{"formula": "orthorhombic (O2)Al2F8", "sg": "Immm, #71", "xc": "r2SCAN+rVV10", "cell volume V (Z = 2) [Å³]": 247.7, "volume per atom [Å³]": 10.32}
{"formula": "rhombohedral Lu2ZrN2", "sg": "R-3m, #166", "xc": "r2SCAN+D3(BJ)", "cell volume V (hexagonal axes, Z = 3) [Å³]": 234.0}
{"formula": "rhombohedral MgHg2Zn2Te5", "sg": "R3m, #160", "xc": "PET-MAD-S 1.6 (machine-learned potential)", "cell volume V (hexagonal axes, 30 atoms) [Å³]": 968.2}
{"formula": "TlYSe2", "sg": "R-3m", "xc": "r2SCAN+rVV10", "cell volume V (hexagonal axes) [Å³]": 343.6, "number of formula units Z": 3, "volume per atom [Å³]": 28.63}
{"formula": "W2NbSi6", "sg": "C2/m", "xc": "DFT (PBE)", "cell volume V [Å³]": 252.3, "number of formula units Z": 2}
{"formula": "tetragonal K3ZnH5", "sg": "I4/mcm, #140", "xc": "DFT (PBEsol)", "cell volume V (Z = 4) [Å³]": 603.5}
{"formula": "monoclinic CrRh5", "sg": "C2/m, #12", "xc": "r2SCAN meta-GGA", "cell volume V [Å³]": 164.2, "number of formula units Z": 2}